Calculations on Mn4Al13Si4 [F-43m] with r2SCAN yield an avg. Bader charge (Mn) of -2.08 e, an avg. Bader charge (Al) of 1.10 e and an avg. Bader charge (Si) of -1.49 e.
Calculations on Cu2CdSiTe2Se2 [Fmm2] with r2SCAN+rVV10 yield an avg. Bader charge (Cu) of 0.31 e, an avg. Bader charge (Cd) of 0.70 e, an avg. Bader charge (Si) of 1.44 e, an avg. Bader charge (Te) of -0.47 e and an avg. Bader charge (Se) of -0.91 e.
Calculations on Na2PuSe2S [C2/m] with r2SCAN yield an avg. Bader charge (Na) of 0.86 e, an avg. Bader charge (Pu) of 1.89 e, an avg. Bader charge (Se) of -1.18 e and an avg. Bader charge (S) of -1.27 e.
Calculations on CoPtGe [P21/m] with r2SCAN yield an avg. Bader charge (Co) of 0.24 e, an avg. Bader charge (Pt) of -0.64 e and an avg. Bader charge (Ge) of 0.40 e.
Calculations on SrTiPt2Zn [I-4m2] with r2SCAN yield an avg. Bader charge (Sr) of 1.39 e, an avg. Bader charge (Ti) of 1.43 e, an avg. Bader charge (Pt) of -1.53 e and an avg. Bader charge (Zn) of 0.24 e.
Calculations on ordered MgSe0.5S0.5 [I-42d] with r2SCAN yield an avg. Bader charge (Mg) of 1.66 e, an avg. Bader charge (Se) of -1.64 e and an avg. Bader charge (S) of -1.69 e.
With r2SCAN+rVV10, we obtain for KFeP [P4/nmm] an avg. Bader charge (K) of 0.58 e, an avg. Bader charge (Fe) of 0.57 e and an avg. Bader charge (P) of -1.15 e.
Calculations on Ta2Se3S6 [P-1] with r2SCAN+rVV10 yield an avg. Bader charge (Ta) of 2.16 e, an avg. Bader charge (Se) of 0.13 e and an avg. Bader charge (S) of -0.79 e.